DFT results

Compound & Symmetry & Method & Result \\
\hline
CaMgSe$_{2}$ & P4/mmm, tetragonal & DFT (r2SCAN) & unit cell volume 94.24 Å³; number of atoms in the cell 4; volume per atom 23.56 Å³ \\
V$_{7}$Ni & Im$\bar{3}$m, cubic & DFT (r2SCAN) & cell volume 205.6 Å³; number of formula units Z 2 \\
Au$_{2}$Cd$_{3}$ & R$\bar{3}$m, rhombohedral & MS0 & unit cell volume (hexagonal axes) 282.0 Å³; number of formula units Z 3 \\
K$_{4}$Pa$_{3}$TaN$_{8}$ & R$\bar{3}$m, rhombohedral & DFT (r2SCAN) & unit cell volume (hexagonal axes) 805.0 Å³; number of formula units Z 3 \\